Computed values

When the O 1s level in SnTi3O8 (Immm, orthorhombic) is calculated with HSE, the EB measured from E_VBM is 526.73 eV.
We ran PBE+D3 on Pb2Nb2O15Se4 (C2/c, monoclinic) and found that its computed Eg^dir is 2.79 eV.